Simulation summary

r2SCAN+rVV10 run on C8H6N2O (P21/c) finished: energy above hull (E_hull) = 232 meV per atom, atomisation energy per atom = 5.27 eV/atom, density = 1.53 g cm⁻³
r2SCAN+SOC run on Ti6PdSn2 (No. 189) finished: N(E) within ~0.2 eV of EF = 0.887 states/eV per atom
r²SCAN run on Hf2CuAl3 (No. 194) finished: Hf-site μ_spin magnitude (incl. SOC) = 0.33 μ_B, total spin mag. moment incl. SO coupling = 1.16 μB per formula unit
r2SCAN+U run on MnCr2Ti3(PO4)6 (No. 1) finished: effective electron mass at 8° to the [101] direction = 20 mₑ